Formula & Space group & Functional & Result \\
\hline
BeZnGe2As4 & I-4 & GGA-PBEsol & unit cell volume (Z = 2) 334.9 Å³ \\
HfWO5 & Pmma & PET-OMat-S (machine-learned potential) & unit cell volume (14 atoms) 182.4 Å³ \\